ordered ZnS₀.₅Se₀.₅ (C2, no. 5)
functional: DFT-PBEsol
calculated band gap: 1.6 eV

Bi2FePd3O8 (P-1)
functional: r2SCAN+U
magnetisation: 0.32 T
spin polarisation at Fermi level: 58 %

Pd₂SrP₂ (P4/mmm, no. 123)
functional: DFT-PBEsol
density of states within about 0.2 eV of the Fermi level: 0.315 states/eV per atom
Drude plasma energy (mean over directions): 4.377 eV
Drude plasma energy (in the basal plane): 4.297 eV
Drude plasma energy (along c): 4.534 eV
resistivity times mean free path, ρλ (mean over directions): 18.01 10⁻¹⁶ Ω m²
resistivity times mean free path, ρλ (in the basal plane): 19.05 10⁻¹⁶ Ω m²

Ni₄Zr₃Sb₂As₂ (I4̄2m, no. 121)
functional: DFT (r2SCAN)
bulk over shear modulus: 1.81
longitudinal sound speed: 5.40 km/s
transverse sound speed: 3.05 km/s
mean sound speed: 3.39 km/s
Debye temperature: 380 K
minimum lattice thermal conductivity: 0.91 W/(m K)